Simulation summary

compound & symmetry & case & method & result \\
\hline
Ce2OBr3 & C2/m & - & hybrid DFT (HSE06) & theoretical energy gap 1.24 eV \\
HfSiO4 & I41/amd & interstitial Na, in the growth that favours it most & r2SCAN with HSE06 band edges & E$_{form}$ (E$_F$ at midgap) 2.31 eV \\
monoclinic HfO2 & P21/c & interstitial Cu & DFT (r2SCAN) & metastable E(+/0) - E$_{VBM}$ 4.15 eV; metastable E(0/-) - E$_{VBM}$ 3.88 eV \\
FeCo3 & P-1 & - & DFT (r2SCAN) & volume magnetization μ$_{0M}$ 2.24 T; electron spin polarisation at ε$_F$ -64 % \\